At the DFT (PBEsol) level, SiMoN2 (space group P63/mmc) shows a volume of the conventional unit cell of 71.11 Å³, a number of formula units Z of 2 and a volume per atom of 8.888 Å³.
According to HSE06 hybrid DFT, cubic GaPtLi2 (space group #216) has a volume of the conventional unit cell of 218.2 Å³ and a number of atoms in the cell of 16.
According to PET-OMat-S (machine-learned potential), monoclinic Ga3AlSc4 (space group #8) has a unit cell volume of 321.0 Å³ and a number of formula units Z of 2.
According to r2SCAN meta-GGA, rhombohedral Zn2AgTlO4 (space group #166) has a conventional cell volume (hexagonal axes, Z = 3) of 331.9 Å³ and a volume per atom of 13.83 Å³.
At the DFT (PBEsol) level, rutile SnO2 shows a unit cell volume (Z = 2) of 73.29 Å³.
At the DFT (PBEsol) level, trigonal PdCo2Ni (space group #156) shows a cell volume (Z = 1) of 46.56 Å³.
At the HSE06+D3 level, orthorhombic ZrGeTe3 (space group #62) shows a unit-cell volume of 593.8 Å³ and a number of formula units Z of 4.
At the r2SCAN meta-GGA level, cubic Ra4RbB3N6 (space group #229) shows a volume of the conventional unit cell (28 atoms) of 572.3 Å³.
At the r2SCAN meta-GGA level, orthorhombic Na2SiS3 (space group #36) shows a unit cell volume (Z = 4) of 572.9 Å³.
At the DFT-LDA level, zinc-blende HgTe shows a volume of the conventional unit cell (Z = 4) of 269.1 Å³.
According to HSE06 hybrid DFT, trigonal In8N5P3 (space group #156) has a unit cell volume (16 atoms) of 301.3 Å³.
At the r2SCAN meta-GGA level, trigonal Ge2SnS2Te (space group #156) (remark: doubtful: it relaxed to a cell whose proportions differ from the given one's by over 8%) shows a volume of the unit cell of 150.4 Å³ and a number of formula units Z of 1.